Crystal, Symmetry, Functional, Remark, Net magnetic moment [μB per formula unit]
RuCo3, P-6m2, optPBE-vdW, other calculations of this phase find no net moment, 3.90
Al1 B8, R-3m, DFT-r2SCAN, -, 0.00
B1 Ti1, Pnma, HSE06+D3, -, 0.00
Cu2 Sb2 Sr1, P4/nmm, r2SCAN+rVV10, -, 0.00
L13 Pt3Cu, -, MS2, -, 0.00
As4 In1 Rb1, C2, r2SCAN+rVV10, -, 0.00
B1 C4 N1 Ni9, P3m1, DFT-r2SCAN, the magnetic order is undecided, 6.73
Ce2 Co1 Si2, C2/m, DFT-r2SCAN, the magnetic order is undecided, 1.14
O1 S1 Si1, C2221, vdW-DF-cx, -, 0.00
Fe1 Mn1 Ni6, P4/mmm, DFT-r2SCAN, -, 10.84
NpSe3, P21/m, HSE06+D3(BJ), other calculations of this phase find no net moment, 3.0
Fe2Co5Al, Pbam, DFT-r2SCAN, -, 13.89
Sn2(PO4)F, P21/c, r2SCAN+rVV10, -, 0.00
Mg2 Sn7 Te10, P4/mmm, r2SCAN+rVV10, -, 0.00
AsSCl, Pnma, r2SCAN+rVV10, -, 0.00
Cu1 P2 Y1, P4/nmm, DFT-PBE, -, 0.00
Eu2PdGe, Amm2, DFT-r2SCAN, -, 14.2
Cu2 Ge3 Y2, Cmcm, DFT-r2SCAN, -, 0.00
TiMn2O6, P-31m, r2SCAN+rVV10, not the ground state, 6.00
Ca3 O1 S4 Ti1, P4/mmm, DFT-r2SCAN, -, 0.00
Ag1 Fe2 Ni3, P4/mmm, vdW-DF-cx, another spin order may be lower, 6.85
B6 Eu1 Mn1 Re1, Imm2, DFT-PBE, -, 5.06
Ba2SbVO6, Pm, DFT-PBE, another spin order may be lower, 0.72
B4 Fe7 Ni1, Amm2, DFT-PBEsol, another spin order may be lower, 13.11